Calculated properties

## hexagonal ZrTe(10-10) grown on tetragonal CuInS2(110)
r2SCAN+rVV10 results
minimum interfacial distance: 3.01 Å
interface dipole barrier: -0.47 eV